First-principles data

V₁₂CrSn₃ [Pmmm, #47]
functional: r2SCAN meta-GGA
magnetic moment per formula unit: 0.00 μB

YMo5 [P21/m]
functional: r2SCAN meta-GGA
remark: the magnetic order is undecided
total magnetic moment: 0.29 μB/formula unit

RuCoCu₂ [P4/mmm, #123]
functional: r2SCAN meta-GGA
remark: another spin order may be lower
net moment: 3.10 μB/formula unit

Mn₇Ru [I4/mmm, #139]
functional: r2SCAN meta-GGA
remark: another spin order may be lower
magnetic moment: 2.21 μB per formula unit

Cd₂Sn₂Sb₃As [C2, #5]
functional: r2SCAN+rVV10
total magnetization per formula unit: 0.00 μ_B

Ba₂Sn [Pnma, #62]
functional: r2SCAN meta-GGA
total magnetization per formula unit: 0.00 μ_B

FeNiMn12Pd2 [Amm2]
functional: r2SCAN meta-GGA
remark: another spin order may be lower
magnetic moment per formula unit: 44.65 μB

SbBrCl3 [P1]
functional: optB86b-vdW
total magnetic moment per formula unit: 0.00 μB

CoNi2 [P-3m1]
functional: DFT-LDA
total magnetic moment: 3.05 μB per formula unit

ZnMnSSe [R3m]
functional: PBE+rVV10L
magnetic moment: 0.00 μB/formula unit

LaCu₂O₄ [C2/c, #15]
functional: HSE06 hybrid DFT
remark: the magnetic order is undecided
total magnetic moment: 0.00 μB/formula unit

Lu₃RhAg₂Al₃ [P-62m, #189]
functional: r2SCAN meta-GGA
net moment: 0.00 μB/formula unit